Calculated properties

[Boltzmann equation in PET-OMat, on a structure that the potential relaxed and DFT didn't] NpHgO4 [Cmmm, No. 65], temperature: 300: proportion of lattice thermal conductivity due to interband phonon tunnelling at 300 K (Boltzmann transport, machine-learned interatomic potential) = 3.00 %, four-phonon scattering fraction for heat-carrying phonons at 300 K (BTE, MLIP) = 21.0 %, thermal-conductivity-weighted median phonon mean free path at 300 K from the BTE with a machine-learning interatomic potential = 12.7 nm, BTE-calculated a-axis lattice thermal conductivity κL at T = 300 K using a machine learning potential (MLP) = 5.07 W/m-K, κ_lat along the b axis at 300 K from the phonon Boltzmann equation with a machine-learned potential = 1.00 W/m-K, lattice thermal conductivity along the c axis at 300 K (BTE, MLIP) = 7.01 W/m-K
[Boltzmann equation in PET-OMat, on a structure that the potential relaxed and DFT didn't] W6SrBr6Cl8 [R-3, No. 148], temperature: 300: proportion of lattice thermal conductivity due to interband phonon tunnelling at 300 K (Boltzmann transport, machine-learned interatomic potential) = 26.83 %, four-phonon scattering fraction for heat-carrying phonons at 300 K (BTE, MLIP) = 18.5 %, thermal-conductivity-weighted median phonon mean free path at 300 K from the BTE with a machine-learning interatomic potential = 15.6 nm, BTE-calculated a-axis lattice thermal conductivity κL at T = 300 K using a machine learning potential (MLP) = 0.42 W/m-K, κ_lat along the b axis at 300 K from the phonon Boltzmann equation with a machine-learned potential = 0.42 W/m-K, lattice thermal conductivity along the c axis at 300 K (BTE, MLIP) = 0.43 W/m-K